Simulation summary

According to DFT-r2SCAN, monoclinic ordered PtSi0.25Ge0.75 in #8 has a Pt-site bond length averaged over the 4 nearest neighbours of 2.541 Å.